Computed values

r2SCAN, against HSE06's band edges run on MgHgSi2As4 (I-4), Co(Si) finished: E_C − E_D = 1.05 eV, acceptor level above the VBM = 0.57 eV, depth of the deepest CTL from the closest band edge = 0.60 eV, photon energy ħω_max at the maximum of the defect emission band = 0.78 eV, classical capture barrier height in the configuration coordinate diagram = 1.51 eV
r2SCAN, against HSE06's band edges run on corundum-type Mg4Ta2O9 (P-3c1), Fe(i) finished: E_C − E_D = 0.85 eV, depth of the deepest CTL from the closest band edge = 2.30 eV
a hydrogen-like model (on r2SCAN's band mass) run on Mg2GaSbN4 (Pmn2_1), Na(i) (remark: a hydrogen-like estimate) finished: E_C − E_D = 0.03 eV, depth of the deepest CTL from the closest band edge = 0.03 eV
r2SCAN, against HSE06's band edges run on In4GeS4 (Pa-3), Cd on In's site finished: E_C − E_D = 1.47 eV, depth of the deepest CTL from the closest band edge = 0.70 eV, acceptor level above the VBM = 0.70 eV, classical capture barrier height in the configuration coordinate diagram = 0.64 eV, photon energy at the acceptor emission maximum = 0.96 eV
r2SCAN, against HSE06's band edges run on ordered In0.25Al0.75P (P-43m), Cu(In) finished: E_C − E_D = 2.20 eV, acceptor level above the VBM = 0.83 eV, depth of the deepest CTL from the closest band edge = 1.06 eV, photon energy ħω_max at the maximum of the defect emission band = 1.17 eV, classical capture barrier height in the configuration coordinate diagram = 1.93 eV